DFT results

formula & symmetry & functional & result \\
\hline
Ca2Ir4ZnGa3 & P-4m2 & r2SCAN & interband ε2 at 3 eV 12; interband ε2 at 5 eV 4.8 \\
Y4Ru3Pt & P4/mmm, #123 & r2SCAN & interband ε2 at 3 eV 9.9; interband ε2 at 5 eV 9.2 \\
Sr2AuAl4Si3 & P-4m2, #115 & r2SCAN & interband ε2 at 3 eV 17; interband ε2 at 5 eV 6.4 \\
LuTiGe & P4/nmm, #129 & r2SCAN & interband ε2 at 3 eV 13; interband ε2 at 5 eV 8.2 \\
Y2MgPd9 & P4/mmm, #123 & r2SCAN & interband ε2 at 3 eV 16; interband ε2 at 5 eV 7.8 \\
Mg8Au2Sn & Cm, #8 & r2SCAN & interband ε2 at 0.5 eV 80; interband ε2 at 0.75 eV 59; interband ε2 at 1 eV 38; interband ε2 at 1.25 eV 37; interband ε2 at 1.5 eV 38; interband ε2 at 2 eV 29 \\
Y3RhAl3Sn2 & P-62m & r2SCAN & interband ε2 at 0.5 eV 16; interband ε2 at 0.75 eV 12; interband ε2 at 1 eV 17; interband ε2 at 1.25 eV 17; interband ε2 at 1.5 eV 22; interband ε2 at 2 eV 19 \\
LaNiRh2 & R-3m, #166 & r2SCAN & interband ε2 at 3 eV 16; interband ε2 at 5 eV 8.7 \\
Sc3Ru3AsP2 & P-62m, #189 & r2SCAN & interband ε2 at 0.5 eV 5.8; interband ε2 at 0.75 eV 10; interband ε2 at 1 eV 23; interband ε2 at 1.25 eV 15; interband ε2 at 1.5 eV 15; interband ε2 at 2 eV 20 \\
Sc2AuAl & P4/mmm, #123 & r2SCAN & interband ε2 at 0.5 eV 63; interband ε2 at 0.75 eV 34; interband ε2 at 1 eV 28; interband ε2 at 1.25 eV 20; interband ε2 at 1.5 eV 17; interband ε2 at 2 eV 14 \\
Sr4Bi2N & Cmmm, #65 & r2SCAN+rVV10 & interband ε2 at 0.5 eV 11; interband ε2 at 0.75 eV 11; interband ε2 at 1 eV 4.6; interband ε2 at 1.25 eV 3.6; interband ε2 at 1.5 eV 4.1; interband ε2 at 2 eV 2.8 \\
TiCo2Cu & Fm-3m, #225 & r2SCAN & interband ε2 at 0.5 eV 85; interband ε2 at 0.75 eV 56; interband ε2 at 1 eV 39; interband ε2 at 1.25 eV 28; interband ε2 at 1.5 eV 22; interband ε2 at 2 eV 22 \\
Mg6Pd2Pt & P-3m1, #164 & r2SCAN & interband ε2 at 0.5 eV 55; interband ε2 at 0.75 eV 58; interband ε2 at 1 eV 26; interband ε2 at 1.25 eV 17; interband ε2 at 1.5 eV 11; interband ε2 at 2 eV 11 \\
NdNiAl4 & Cmcm & r2SCAN & interband ε2 at 3 eV 18; interband ε2 at 5 eV 9.1 \\
Sc2NiSn6 & Cmmm, #65 & r2SCAN & interband ε2 at 0.5 eV 76; interband ε2 at 0.75 eV 52; interband ε2 at 1 eV 34; interband ε2 at 1.25 eV 37; interband ε2 at 1.5 eV 36; interband ε2 at 2 eV 25 \\
Mg4Rh5Ge & P4/mmm, #123 & r2SCAN & interband ε2 at 0.5 eV 65; interband ε2 at 0.75 eV 41; interband ε2 at 1 eV 21; interband ε2 at 1.25 eV 17; interband ε2 at 1.5 eV 18; interband ε2 at 2 eV 15 \\
Ca2YGa6 & P6/mmm, #191 & r2SCAN & interband ε2 at 3 eV 12; interband ε2 at 5 eV 7.8 \\
YNi2Zn10 & Fmmm, #69 & r2SCAN & interband ε2 at 0.5 eV 138; interband ε2 at 0.75 eV 68; interband ε2 at 1 eV 35; interband ε2 at 1.25 eV 26; interband ε2 at 1.5 eV 21; interband ε2 at 2 eV 21 \\
CuAg4 & C2/m & r2SCAN & interband ε2 at 3 eV 2.7; interband ε2 at 5 eV 4.0 \\
Ba2Au2Sb & C2/m, #12 & r2SCAN+rVV10 & interband ε2 at 0.5 eV 12; interband ε2 at 0.75 eV 7.6; interband ε2 at 1 eV 10; interband ε2 at 1.25 eV 17; interband ε2 at 1.5 eV 13; interband ε2 at 2 eV 12 \\
SrScPt2 & R-3m & r2SCAN & interband ε2 at 0.5 eV 31; interband ε2 at 0.75 eV 27; interband ε2 at 1 eV 24; interband ε2 at 1.25 eV 17; interband ε2 at 1.5 eV 23; interband ε2 at 2 eV 20 \\
Ta3AsTe3 & P63/m & r2SCAN & interband ε2 at 0.5 eV 37; interband ε2 at 0.75 eV 23; interband ε2 at 1 eV 18; interband ε2 at 1.25 eV 17; interband ε2 at 1.5 eV 18; interband ε2 at 2 eV 10 \\
LaPt9In2 & R-3m, #166 & r2SCAN & interband ε2 at 0.5 eV 80; interband ε2 at 0.75 eV 58; interband ε2 at 1 eV 54; interband ε2 at 1.25 eV 40; interband ε2 at 1.5 eV 36; interband ε2 at 2 eV 30 \\
CoSn-type NiIn & - & r2SCAN & interband ε2 at 0.5 eV 32; interband ε2 at 0.75 eV 36; interband ε2 at 1 eV 39; interband ε2 at 1.25 eV 29; interband ε2 at 1.5 eV 21; interband ε2 at 2 eV 15 \\